r2SCAN+U run on MnSb2O4 (P4_2/mbc, No. 135) finished: formation enthalpy = -1.7 eV per atom